First-principles data

Calculations on Ta4CTe8 [Pbam] with r2SCAN+rVV10 yield a D(EF) with spin-orbit interaction of 0.32 per eV per atom.
Calculations on CaPtSi [Pnma] with DFT-r2SCAN yield a D(EF) with spin-orbit interaction of 0.43 per eV per atom and a cohesive energy with SOC of 4.96 eV per atom.
Calculations on SrY2Sn9 [P4/mmm] with DFT-r2SCAN yield a D(EF) with spin-orbit interaction of 0.55 per eV per atom.
With DFT-r2SCAN, we obtain for Gd2AgHg [Fm-3m] a D(EF) with spin-orbit interaction of 0.75 per eV per atom.